When a Sb atom occupying a Sn lattice site (SbSn) in SnTe (Pnma) (Δμ at the growth limit of lowest defect ΔHf) is calculated with r²SCAN+rVV10 with HSE06 band edges, the formation energy with Fermi level in mid gap is 0.35 eV.
We ran r²SCAN+rVV10 and r²SCAN on AlBiBa2Se5 (Cmc21) and found that its strongest infrared line is 253 cm-1, its strongest infrared line's intensity is 420 km/mol, its total infrared intensity is 2489 km/mol and its highest polar longitudinal frequency is 397 cm-1.
When PbCd2ZnF8 (P2/m) is calculated with r2SCAN, the hole mass (at 13° from [10−1]) is 0.93 m_e, the hole mass (along b) is 3.2 m_e and the hole mass (at 12° from [101]) is 14 m_e.
We ran r2SCAN on AlCuGeS4 (I-4) and found that its nearest neighbours (Ge–S) is 2.23 Å, its nearest neighbours (Al–S) is 2.27 Å and its nearest neighbours (Cu–S) is 2.30 Å.
We ran r²SCAN with HSE06 band edges on an O-on-P antisite (OP) in Sr3BO3P (P63/mmc) (Δμ at the growth limit of lowest defect ΔHf) and found that its formation energy with Fermi level at valence band top (charge +1) is 0.70 eV, its formation energy with Fermi level at valence band top (charge 0) is 2.40 eV and its formation energy with Fermi level at valence band top (charge -1) is 4.97 eV.
We ran r²SCAN+rVV10 on TaCsO3 (C2/m) and found that its elongation of the equilibrium shape is 1.12, its flatness of the equilibrium shape is 1.43, its share of the equilibrium shape on its main form of face is 39 %, its mean surface energy of the equilibrium shape is 0.61 J/m², its formation energy of a 5 nm particle is -2.801 eV per atom and its sphericity of the equilibrium shape is 0.87.
When TiSeTe (P-3m1) (on the lattice of HfSeTe) is calculated with BEEF-vdW, the lowest optical phonon at the zone centre (negative if imaginary) is -49.02 cm⁻¹.
We ran HSE06 on Hf on In's site next to Zn on In's site in bixbyite In2O3 (Ia-3) and found that its binding energy (positive if they attract) (Fermi level at mid-gap) is 0.48 eV, its binding energy (positive if they attract) (Fermi level at the conduction band's bottom) is 0.48 eV and its binding energy (positive if they attract) (between neutral defects) is 2.27 eV.
When Y3BBi (Cmmm) is calculated with r²SCAN+rVV10, the magnetisation is 0.058 T and the spin polarisation at Fermi level is 5 %.
We ran r²SCAN+U on Mn6OF11 (C2) and found that its volume is 13 Å³/atom.
When NiPbSr3O6 (R-3c) is calculated with r²SCAN+U shifted to the HSE06 gap, the refractive index at 589 nm (across c) is 2.11 and the refractive index at 589 nm (along c) is 2.29.
When Ni12ZnGa3 (P4/mmm) is calculated with r2SCAN, the net magnetic moment is 0.3 μB/atom.
We ran r²SCAN shifted to the HSE06 gap on Rb2CaP4O12 (I-4) and found that its refractive index at long wavelengths is 1.56, its electronic permittivity is 2.43, its refractive index at 589 nm is 1.57, its birefringence at long wavelengths is 0.011, its birefringence at 589 nm is 0.011 and its Abbe number is 82.
When Pd3Nb2S8 (Pbam) is calculated with r2SCAN, the elastic constant (C11) is 31.1 GPa, the elastic constant (C12) is 13.4 GPa, the elastic constant (C13) is 9.6 GPa, the elastic constant (C22) is 44.7 GPa, the elastic constant (C23) is 11.4 GPa and the elastic constant (C33) is 142 GPa.
When CdK2BrCl3 (Cm) is calculated with PBEsol, the mean electronic relative permittivity is 3.020 and the long-wavelength refractive index (mean over directions) is 1.738.
When a vanadium self-interstitial in zircon-type VScO4 (I41/amd) is calculated with r²SCAN with HSE06 band edges (remark: further charges may be stable), the transition level above valence band (+5/+4) is 1.40 eV, the transition level below conduction band (+5/+4) is 2.76 eV, the transition level above valence band (+4/+3) is 1.47 eV, the transition level below conduction band (+4/+3) is 2.69 eV, the transition level above valence band (+3/+2) is 2.31 eV and the transition level below conduction band (+3/+2) is 1.85 eV.